Calculated properties

Formula; Symmetry; Functional; Remark; Result
vacancy-ordered double perovskite Cl6Rb2W; #225; LDA; -; "unit cell volume 862.8 Å³; number of formula units Z 4"
ScSi3Y3; #26; r2SCAN; -; "unit cell volume 1254 Å³; number of formula units Z 8; volume per atom 22.40 Å³"
BeCH4Br2; #57; r²SCAN+D3; -; unit cell volume (Z = 4) 498.9 Å³
Ge3La2MnPd4; #115; r2SCAN; -; "unit cell volume 195.6 Å³; number of atoms in the cell 10"
C3U2W; #194; r2SCAN; -; "unit cell volume 155.0 Å³; number of formula units Z 2"
CoO; #131; PET-OMat-S (machine-learned potential); doubtful: it relaxed to a cell whose proportions differ from the given one's by over 8%; "unit cell volume (4 atoms) 47.79 Å³; volume per atom 11.95 Å³"
LaPdTl; #189; r2SCAN; -; "unit cell volume (Z = 3) 221.4 Å³; volume per atom 24.60 Å³"
AgPt2Ta; #139; HSEsol; -; "unit cell volume (8 atoms) 123.6 Å³; volume per atom 15.45 Å³"
zinc-blende GaAs; F-43m; MACE-MPA-0 (machine-learned potential); -; "unit cell volume (Z = 4) 189.0 Å³; volume per atom 23.63 Å³"
Al5PdTi; #123; PBEsol; -; unit cell volume (7 atoms) 113.1 Å³
As12Ge7OsP4Zn8; #1; r2SCAN; -; "unit cell volume (Z = 1) 695.4 Å³; volume per atom 21.73 Å³"
Nb5W3; P4/mmm; PET-OMat-S (machine-learned potential); -; "unit cell volume 139.2 Å³; number of atoms in the cell 8; volume per atom 17.40 Å³"
NSr2; #186; r²SCAN+rVV10; -; "unit cell volume 176.0 Å³; number of formula units Z 2"
Al2Sr; #191; PET-OMAD-S (machine-learned potential); doubtful: it relaxed to a cell whose proportions differ from the given one's by over 8%; unit cell volume (3 atoms) 79.60 Å³
Be2GeN4Si; #20; r2SCAN; -; "unit cell volume 291.5 Å³; number of formula units Z 4; volume per atom 9.110 Å³"
C2H6Hg; P21/c; HSE06+D3; -; "unit cell volume (36 atoms) 403.5 Å³; volume per atom 11.21 Å³"
Ge3Si; P-4m2; MS2; -; unit cell volume (4 atoms) 88.30 Å³
Al3Cu2IrPt3; #25; MACE-MPA-0 (machine-learned potential); -; unit cell volume (Z = 1) 150.4 Å³
Mg2SrZn2; #139; r2SCAN; -; "unit cell volume 240.3 Å³; number of formula units Z 2"
B2 GaNi; #221; revTPSS; -; unit cell volume (Z = 1) 23.52 Å³
CsNaO3Ti; #63; HSE06; -; unit cell volume (Z = 4) 382.8 Å³
CuF6Ge; #2; PBEsol; -; "unit cell volume 96.23 Å³; number of atoms in the cell 8; volume per atom 12.03 Å³"
CsMg2In2Cl7; R32; r²SCAN+rVV10; -; "unit cell volume (hexagonal axes) 1285 Å³; number of atoms in the cell 36"
Al4CuRh3; #47; OFR2; -; "unit cell volume 104.8 Å³; number of formula units Z 1; volume per atom 13.10 Å³"
Cr3Si; #225; optB88-vdW; doubtful; "unit cell volume 185.9 Å³; number of formula units Z 4; volume per atom 11.62 Å³"
AuPt2Sb4YZr2; #9; HSEsol; -; "unit cell volume 850.8 Å³; number of formula units Z 4; volume per atom 21.27 Å³"
FeLu4Mg3; #123; HSE06; -; "unit cell volume (8 atoms) 192.3 Å³; volume per atom 24.03 Å³"
AgAu3K4S8Zr2; #5; PBEsol; -; "unit cell volume 899.4 Å³; number of atoms in the cell 36"
CuIrTi4; #123; r2SCAN; -; "unit cell volume 92.05 Å³; number of formula units Z 1; volume per atom 15.34 Å³"
Ba2Cu2Cr2TeS5; Pm; HSEsol; -; "unit cell volume 256.4 Å³; number of atoms in the cell 12"
CuIrLi4; #97; rev-vdW-DF2; -; "unit cell volume (Z = 2) 186.0 Å³; volume per atom 15.50 Å³"
AgBiLi2; #216; PBEsol; -; "unit cell volume 303.9 Å³; number of formula units Z 4; volume per atom 18.99 Å³"